DFT results

1. Ag4 F8 Na3 in C2/m: r2SCAN meta-GGA net magnetic moment 0.04 μB/atom
2. Sc13 Sn2 in P-1: r2SCAN meta-GGA net magnetic moment 0.00 μB/atom
3. Mn1 Pt6 Rh1 in Fm-3m: r2SCAN meta-GGA net magnetic moment 0.00 μB/atom
4. Sb2 Sn1 Te1 in R3m: r2SCAN+rVV10 net magnetic moment 0.00 μB/atom